formula & space group & method & electronic band gap at the r2SCAN+SOC level [eV] & experiment \\
\hline
Ag6Cs4S5 & P31m, #157 & r2SCAN + spin-orbit coupling & 2.51 & - \\
TiBaO3 & C2/m, #12 & r2SCAN + spin-orbit coupling & 4.14 & TiBaO3 (P4mm): band gap 3.2 eV (undoped) \\
CeNaRbCl6 & P-31c, #163 & r2SCAN + spin-orbit coupling & 1.88 & - \\
ZnN2H6Se4 & P21, #4 & r2SCAN + spin-orbit coupling & 1.25 & - \\
NiSi64 & R-3m, #166 & r2SCAN + spin-orbit coupling & 0.53 & - \\
NbTaLi2Se4 & P-6m2, #187 & r2SCAN + spin-orbit coupling & 0.70 & - \\
K4Zn2SnGe & Amm2 & r2SCAN + spin-orbit coupling & 0.48 & - \\
Zn2SeO3F2 & Pnma, #62 & r2SCAN + spin-orbit coupling & 4.98 & - \\
Rb3La2InO6 & C2/m & r2SCAN + spin-orbit coupling & 3.29 & - \\
Ga2Cs4Se5 & P-1, #2 & r2SCAN + spin-orbit coupling & 2.68 & - \\